DFT results

Compound; Symmetry; Theory; Result
Li2NaP2; I4/mmm, tetragonal; PBEsol; "ωln 20.8 meV; product λ⟨ω²⟩ of EPC constant and mean square phonon frequency 232 meV²"
C14 Laves phase Na2K; -; PBEsol; "ωln 9.0 meV; product λ⟨ω²⟩ of EPC constant and mean square phonon frequency 20 meV²"
CoTe2 (cobalt ditelluride); Pnnm, orthorhombic; PBEsol; "ωln 15.6 meV; defect-free London length λL 60 nm; clean-limit coherence length 1639 nm; product λ⟨ω²⟩ of EPC constant and mean square phonon frequency 129 meV²"
Th3Si4; P-4m2, tetragonal; PBEsol; "ωln 16.6 meV; defect-free London length λL 69 nm; clean-limit coherence length 151 nm; relative spread of the superconducting gap Δk across the Fermi surface 57 %; product λ⟨ω²⟩ of EPC constant and mean square phonon frequency 283 meV²"